First-principles data

r²SCAN+rVV10 with HSE06 band edges predicts that Sb on Ge's site in Cu2ZnGeTe3S (Cm) (remark: further charges may be stable) has a number of singly occupied orbitals in the +1 charge state of 0.00 and a number of singly occupied orbitals in the 0 charge state of 1.